First-principles data

amorphous Zn20Sn20O60, B interstitial, mean over sites by r2SCAN meta-GGA (remark: the same calculation in HSE06 failed its lab check; a learned potential made the glass; only 2 of 6 sites gave a value) => transition level above valence band (+3/+2) 1.41 eV, transition level above valence band (+2/+1) 0.80 eV
Ca2Ge3O8 in C2/m, no. 12 by DFT (PBEsol) (remark: doubtful) => hole mass (harmonic mean over directions) 2.416 m_e
AgRb2Se4Ta in Fddd, no. 70 by r²SCAN+rVV10 => nearest neighbours (Ta–Se) 2.41 Å, nearest neighbours (Ag–Se) 2.64 Å, nearest neighbours (Rb–Se) 3.51 Å
2H-NbS2 in P63/mmc, no. 194, +1.2% biaxial strain in the (0001) plane by GFN1-xTB (tight binding) (remark: doubtful: it relaxed to a cell whose proportions differ from the given one's by over 8%) => lowest optical phonon at the zone centre (negative if imaginary) -35.64 cm⁻¹